Simulation summary

Ti4Pt2Zn5 (P2/m)
functional: r2SCAN
plasma energy: 2.76 eV
Fermi velocity v_F (rms): 3.00 ×10⁵ m/s
figure of merit ρ_0λ: 20.6 ×10⁻¹⁶ Ω m²
minimum plasma frequency: 2.12 eV
largest intraband plasma frequency: 3.33 eV
ρ_0λ along the best axis: 14.5 ×10⁻¹⁶ Ω m²

PdVSe4 (Cm)
functional: HSE06
calculated band gap energy E_g of the free-standing monolayer: 0.50 eV